Compound	Symmetry	Theory	Remark	Net moment per formula unit [μB]
SrNb2V2O11	Cc	r²SCAN	-	0.00
InVSi2O6	C2/c	PBE+U	another spin order may be lower	2.0
MgMnFeS3	P3m1	r2SCAN+rVV10	-	0.00
AlFe3Co	Cm	GGA-PBE	-	8.14
CaAgAs	P-62m	r2SCAN+rVV10	-	0.00
Ge2MoO7	P21	r2SCAN+rVV10	-	0.00
Mn4Co11Si5	R-3m	GGA-PBE	another spin order may be lower	23.78
Nd3In2Al3O12	Ia-3d	r²SCAN	4f moments left out	0.00
UNTe	P4/nmm	GGA-PBE	-	1.00
gamma′-Co4N	-	LAK	-	7.04
Ba3CaMn4O12	R32	PBE+U	another spin order may be lower	12.0
CrSCl	Pmmn	HSE12	-	3.0
YbAgGe	P-62m	vdW-DF-cx	-	0.00
WVO4	Cmmm	GGA-PBE	-	2.14
CaNiO3	P63/mmc	r2SCAN+U	-	0.00
RhSF	P63mc	r²SCAN	-	0.00